Simulation summary

r2SCAN meta-GGA gives SrWON2 (space group P1) a cell volume (Z = 4) of 257.8 Å³. r²SCAN+rVV10 gives CaSnP2 (space group I-42d) a unit cell volume of 420.0 Å³ and a number of formula units Z of 4. r2SCAN meta-GGA gives CsRbNaPO4 (space group P21/m) a unit cell volume (16 atoms) of 278.7 Å³. r²SCAN+U gives Cs2KV3F12 (space group P-1) a conventional cell volume of 302.8 Å³ and a number of atoms in the cell of 18. r²SCAN+rVV10 predicts that Rb3TlTh2S6 (space group C2/m) has a volume of the unit cell (24 atoms) of 731.5 Å³ and a volume per atom of 30.48 Å³. HISS gives rutile SnO2 (space group P42/mnm) a cell volume of 70.58 Å³ and a number of formula units Z of 2. r2SCAN meta-GGA gives BaTi2As2 (space group I4/mmm) a volume of the conventional unit cell (10 atoms) of 236.3 Å³. r2SCAN meta-GGA gives SnGe7C4 (space group P3m1) a cell volume V of 191.4 Å³ and a number of formula units Z of 1. r2SCAN meta-GGA predicts that TiTaMo2 (space group Pmmm) has a conventional cell volume of 65.01 Å³, a number of formula units Z of 1 and a volume per atom of 16.25 Å³. PET-OMAD-S (machine-learned potential) gives Nb8W (space group I4/mmm) a unit cell volume (18 atoms) of 311.8 Å³. PET-OMat-S (machine-learned potential) predicts that Er2CuAu (space group Fm-3m) has a volume of the conventional unit cell of 343.8 Å³, a number of atoms in the cell of 16 and a volume per atom of 21.49 Å³. DFT-LDA gives Co (space group Pm-3n) a cell volume V of 81.88 Å³ and a number of atoms in the cell of 8. r²SCAN+rVV10 gives Cs4Pm3HoS8 (space group R-3m) a unit cell volume (hexagonal axes) of 1432 Å³, a number of formula units Z of 3 and a volume per atom of 29.83 Å³. HISS gives V2OH2F2 (space group C2/c) a unit cell volume (Z = 4) of 306.0 Å³. SevenNet-0 (machine-learned potential) predicts that HfAuF6 (space group R-3) has a conventional cell volume (hexagonal axes) of 408.5 Å³ and a number of atoms in the cell of 24. r2SCAN meta-GGA predicts that HoHfPt6 (space group P4/mmm) has a volume of the unit cell (Z = 1) of 131.8 Å³. r2SCAN meta-GGA gives anti-ThCr2Si2-type La2BiO2 a unit cell volume of 236.1 Å³, a number of formula units Z of 2 and a volume per atom of 23.61 Å³. GGA-PBEsol predicts that Ag3In2Sn (space group P4/mmm) has a unit cell volume (6 atoms) of 121.0 Å³. r2SCAN meta-GGA gives Si7Sn (space group I-42m) a unit cell volume of 346.2 Å³, a number of formula units Z of 2 and a volume per atom of 21.64 Å³. PET-OMat-S (machine-learned potential) predicts that Sr4GeTeSe4 (space group I4/m) has a cell volume (Z = 2) of 619.8 Å³. revPBE gives TaMoN (space group P3m1) a unit cell volume (Z = 1) of 39.41 Å³ and a volume per atom of 13.14 Å³. r2SCAN meta-GGA gives VPt2Al3 (space group P2_12_12_1) a unit cell volume (24 atoms) of 357.4 Å³. GGA-PBEsol gives PbSrZr2O6 (space group P4/mmm) a unit cell volume (10 atoms) of 141.7 Å³ and a volume per atom of 14.17 Å³. PET-OMAD-S (machine-learned potential) predicts that Mg2ScPd3 (space group P4/mmm) has a unit-cell volume of 97.37 Å³ and a number of atoms in the cell of 6.